DFT results

formula; symmetry; method; result
Pt7Co; Fm-3m; PET-OMat-S (machine-learned potential); "unit cell volume 485.3 Å³; number of atoms in the cell 32; volume per atom 15.17 Å³"
thortveitite (scandium pyrosilicate); C2/m; PET-OMAD-S (machine-learned potential); "unit cell volume (22 atoms) 252.5 Å³; volume per atom 11.48 Å³"
MgBe2Te3; Cc; r2SCAN+rVV10; "unit cell volume 619.2 Å³; number of formula units Z 4; volume per atom 25.80 Å³"
ZrNbO4; C2/m; r2SCAN+rVV10; "unit cell volume (Z = 4) 334.3 Å³; volume per atom 13.93 Å³"
SnSiGe2; P3m1; MACE-MPA-0 (machine-learned potential); "unit cell volume (4 atoms) 102.2 Å³; volume per atom 25.54 Å³"
Pb2HfZrO6; Cm; HSE06; "unit cell volume (20 atoms) 289.6 Å³; volume per atom 14.48 Å³"
TcPd6Au; C2/m; PBEsol; "unit cell volume 235.2 Å³; number of formula units Z 2"
Tl2Sn2S3; C2/c; r2SCAN+rVV10; "unit cell volume (28 atoms) 765.2 Å³; volume per atom 27.33 Å³"